Compound; Space group; Method; Mean distance from the Ge site to its 4 nearest neighbours [Å]
MgCu2GeSe3Te; Cm, No. 8; DFT (r2SCAN); 2.462